When O on As's site next to Si on Ga's site in zinc-blende GaAs [F-43m] is calculated with r2SCAN meta-GGA (remark: O_As–Si_Ga(-2) has rearranged away from the named sites), the transition level above valence band (0/-2) is 0.94 eV.
When a Sr–N defect pair (SrLa–NO) in A-type La2O3 is calculated with r2SCAN meta-GGA, the transition level above valence band (-1/-2) is 1.80 eV.
We ran r2SCAN with HSE06 band edges on interstitial Si (Si_i) in Ga4SiO8 [C2/m] and found that its transition level above valence band (0/-1) is 4.59 eV and its transition level below conduction band (0/-1) is 0.01 eV.
When F on Se's site in NaDySe2 [R-3m] is calculated with HSE06 hybrid DFT (remark: 4f levels left out), the transition level above valence band (+1/0) is 2.58 eV and the transition level below conduction band (+1/0) is 0.04 eV.